r²SCAN run on Hg2 Mg1 Se1 Te2 in P3m1 finished: bulk elastic modulus = 42 GPa
rev-vdW-DF2 run on ordered In0.5Ga0.5S in Cm (remark: doubtful: it relaxed to a cell whose proportions differ from the given one's by over 8%) finished: average electron effective mass = 0.28 m₀